{"compound": "monoclinic Sc1 Sr1 Te4 Y1", "space_group": "P2/m", "method": "PBEsol", "lowest optical phonon at the zone centre (negative if imaginary) [cm⁻¹]": 45.27}
{"compound": "triclinic nitrogen (N)", "space_group": "P1̄", "method": "rVV10", "lowest optical phonon at the zone centre (negative if imaginary) [cm⁻¹]": 57.85}